First-principles data

Crystal, Space group, Case, Theory, 100 × F_cubic/F_harmonic at classical thermal displacements, Four-phonon share of heat-carrying phonon scattering in per cent, Tunnelling contribution as a percentage of thermal conductivity
Hg2WO4, C2/c, at 600 K, r2SCAN+rVV10, 22, 29, 23
MgAuO2, Cmmm, at 600 K, r²SCAN, 22, 14, 6